{"compound": "Al5GaP6", "space_group": "Pmm2", "method": "LDA", "cell volume (Z = 1) [Å³]": 239.5}
{"compound": "GeAsS3", "space_group": "C2/m", "method": "r2SCAN+rVV10", "cell volume (Z = 4) [Å³]": 456.9, "volume per atom [Å³]": 22.84}
{"compound": "AuTi2", "space_group": "I4/mmm", "method": "AM05", "cell volume (Z = 2) [Å³]": 99.10}
{"compound": "CrMoS2Se2", "space_group": "P3m1", "method": "rev-vdW-DF2", "cell volume [Å³]": 110.9, "number of atoms in the cell": 6}
{"compound": "Cd2AgBO4", "space_group": "I-42m", "method": "PBEsol", "cell volume [Å³]": 197.2, "number of formula units Z": 2}
{"compound": "InCl", "space_group": "Cmcm", "method": "vdW-DF-cx", "cell volume [Å³]": 223.8, "number of formula units Z": 4}
{"compound": "CuLa2Si3", "space_group": "P-6m2", "method": "r²SCAN", "cell volume (Z = 1) [Å³]": 128.8}
{"compound": "RbC8", "space_group": "Fddd", "method": "r²SCAN", "cell volume (72 atoms) [Å³]": 961.2, "volume per atom [Å³]": 13.35}